{"formula": "Ca3RhGe3", "sg": "Cmcm", "xc": "r²SCAN", "unscreened plasma energy of free electrons [eV]": 2.69, "least unscreened plasma energy over polarisations [eV]": 1.32, "lowest plasmon [eV]": 14.60, "sunlight absorbed by an opaque piece [%]": 52, "daylight through a 10 nm film [%]": 27, "width of hyperbolic range [eV]": 0.21}
{"formula": "C6H6KNaO7", "sg": "P-1", "xc": "HSE", "computed least direct gap [eV]": 6.54, "computed band gap with spin-orbit coupling [eV]": 6.50}
{"formula": "Fr2Ag3Cl5", "sg": "C2/m", "case": "lattice fixed to that of Fr2Na3Cl5", "xc": "DD-r2SCANH", "computed band gap [eV]": 5.12}
{"formula": "C9H14ClNO4", "sg": "P-1", "xc": "r2SCAN+rVV10", "electron effective mass [m_e]": 6.40}
{"formula": "Ba2SrZr3O9", "sg": "Pmm2", "xc": "SCAN", "hole mass (harmonic mean over directions) [m_e]": 1.427}
{"formula": "Ba2IrH5", "sg": "I4mm", "xc": "MACE-MPA-0 (machine-learned potential)", "lowest optical phonon at the zone centre (negative if imaginary) [cm⁻¹]": 87.69}
{"formula": "Cd5Zn5S8Se2", "sg": "Cm", "case": "V_Zn[0] defect (site 2 of 5), 40-atom host supercell", "xc": "SOGGA", "remark": "doubtful: the moment doesn't fit the electron count, so bands are partly filled on this k-mesh", "net spin moment of the cell [μB]": 0.894, "largest spin moment on one atom [μB]": 0.188}
{"formula": "LaYIn", "sg": "P63/mmc", "xc": "r²SCAN", "formation energy [eV/atom]": -0.48}
{"formula": "Ti2Mn3Al", "sg": "P4/mmm", "xc": "r²SCAN", "wavelength (dip in reflectance) [nm]": 420, "reflectance (dip in reflectance) [%]": 43}
{"formula": "Na3Ag3Zn2NiO6", "sg": "P31m", "xc": "r²SCAN", "formation energy [eV/atom]": -0.94}
{"formula": "C11H13N3O3", "sg": "P21", "xc": "HSE", "computed band gap [eV]": 3.83}
{"formula": "Ag3Sn on GaN (0001)", "xc": "r2SCAN with HSE06 band edges", "remark": "this method failed its lab check", "electron barrier [eV]": 0.77, "hole barrier [eV]": 2.38}
{"formula": "Ra2YPuO6", "sg": "Fm-3m", "xc": "r2SCAN+U", "volume [Å³/atom]": 16.9}
{"formula": "Ga2F3", "sg": "C2/m", "xc": "MS2", "electron effective mass [m_e]": 0.63}
{"formula": "alpha-Zn2V2O7", "sg": "C2/c", "case": "O vacancy, site 8f at 0.22 0.42 0.11, in the growth that favours it most", "xc": "r2SCAN with HSE06 band edges", "remark": "further charges may be stable", "formation energy with Fermi level in mid gap [eV]": 0.10}
{"formula": "Na3B7O12", "sg": "P-1", "xc": "HSE", "computed band gap [eV]": 6.72}